crystal	space group	method	result
Cu₂O₄Y	No. 15	r2SCAN	rms displacement at 298 K (Y, a) 0.065 Å; rms displacement at 298 K (Y, b) 0.060 Å; rms displacement at 298 K (Y, c) 0.065 Å; rms displacement at 298 K (Cu, a) 0.069 Å; rms displacement at 298 K (Cu, b) 0.057 Å; rms displacement at 298 K (Cu, c) 0.070 Å
AgBi₂ClSe₃	No. 11	r2SCAN+rVV10	rms displacement at 298 K (Ag, a) 0.161 Å; rms displacement at 298 K (Ag, b) 0.152 Å; rms displacement at 298 K (Ag, c) 0.161 Å; rms displacement at 298 K (Bi, a) 0.128 Å; rms displacement at 298 K (Bi, b) 0.111 Å; rms displacement at 298 K (Bi, c) 0.122 Å